Simulation summary

Formula	Symmetry	Theory	Remark	Result
MnB4	P21/c	revTPSS	-	unit cell volume 141.6 Å³; number of atoms in the cell 20; volume per atom 7.080 Å³
RbCd4P2Bi	R-3m	DFT-r2SCAN	-	cell volume V (hexagonal axes) 677.8 Å³; number of formula units Z 3; volume per atom 28.24 Å³
Pb6Te3Se2S	Pmm2	HISS	-	unit cell volume 377.6 Å³; number of formula units Z 1
SnHgCu2S2Te2	Fmm2	DFT-PBEsol	-	unit cell volume 800.4 Å³; number of atoms in the cell 32
SnRuSr2O6	I4/m	DFT-PBEsol	-	volume of the unit cell 252.4 Å³; number of atoms in the cell 20; volume per atom 12.62 Å³
PdNi2Ge2Si	P4mm	DFT (LDA)	-	unit cell volume (Z = 1) 80.79 Å³
MoN	I4/mmm	PBE+D3(BJ)	-	volume of the unit cell 91.62 Å³; number of formula units Z 4; volume per atom 11.45 Å³
AlCNi3	Pm-3m	DFT-PBEsol	-	conventional cell volume (Z = 1) 52.04 Å³; volume per atom 10.41 Å³
3R-CaSi2	R-3m	optB86b-vdW	-	cell volume (hexagonal axes) 199.3 Å³; number of formula units Z 3
Zn3CrP4	P21/c	r2SCAN+rVV10	-	volume of the conventional unit cell (Z = 8) 1034 Å³
CaK2P2O6	C2/m	DFT-r2SCAN	-	cell volume 324.5 Å³; number of formula units Z 2; volume per atom 14.75 Å³
GaAl4As5	Imm2	GFN1-xTB (tight binding)	-	unit cell volume 442.7 Å³; number of formula units Z 2
HgAgBr3	Cc	DFT-r2SCAN	-	volume of the conventional unit cell (20 atoms) 633.4 Å³; volume per atom 31.67 Å³
Al3Ru	Pm-3n	DFT-HSE06	-	volume of the unit cell 114.9 Å³; number of atoms in the cell 8
PtRu2	P63/mmc	SevenNet-l3i5 (machine-learned potential)	-	unit cell volume (6 atoms) 86.97 Å³
RuAl2	I4/mmm	DFT-r2SCAN	-	cell volume 82.22 Å³; number of atoms in the cell 6
InTlRb2O4	P2/m	TM	-	cell volume 129.6 Å³; number of formula units Z 1; volume per atom 16.20 Å³
cubic HgF2	-	optB88-vdW	-	unit-cell volume 178.3 Å³; number of formula units Z 4
InFeMn2N	P4/mmm	DFT-PBEsol	-	conventional cell volume 55.83 Å³; number of formula units Z 1
delta-Al3Pd2	-	PET-MAD-S 1.6 (machine-learned potential)	-	volume of the conventional unit cell 79.60 Å³; number of formula units Z 1
Ga4SbAs3	P3m1	PET-OMat-S (machine-learned potential)	-	volume of the unit cell 203.0 Å³; number of formula units Z 1; volume per atom 25.37 Å³
CH2ClF	P21	r2SCAN+D3(BJ)	doubtful: two programs disagree under rVV10	volume of the unit cell 129.9 Å³; number of formula units Z 2
Pt2SSe	P-4m2	PET-OMAD-S (machine-learned potential)	-	unit cell volume 79.05 Å³; number of formula units Z 1
Zn3CdS3Se	Pmm2	PET-OMAD-S (machine-learned potential)	-	unit cell volume 170.2 Å³; number of formula units Z 1
ReAl15Ag16Se24S8	P1	r2SCANh	-	cell volume V 1514 Å³; number of formula units Z 1
Pb2Ti2Te5	P-3m1	rVV10	-	conventional cell volume 271.1 Å³; number of formula units Z 1; volume per atom 30.13 Å³
AgRbCsAs	P21/m	DFT-r2SCAN	-	unit-cell volume 280.6 Å³; number of formula units Z 2
Mn8Pd	I4/mmm	r2SCAN+rVV10	-	cell volume V 196.0 Å³; number of formula units Z 2; volume per atom 10.89 Å³
orthorhombic tridymite (SiO2)	C2221	SevenNet-0+D3(BJ) (machine-learned potential)	-	unit cell volume 350.8 Å³; number of formula units Z 8
SnGe5N8	R-3m	DFT-r2SCAN	-	conventional cell volume (hexagonal axes) 440.6 Å³; number of formula units Z 3
Mo2NbHf	Pm	OFR2	-	volume of the unit cell (Z = 1) 68.50 Å³; volume per atom 17.13 Å³
Be2MoN3	P63/mmc	DFT-r2SCAN	-	unit cell volume (Z = 2) 103.0 Å³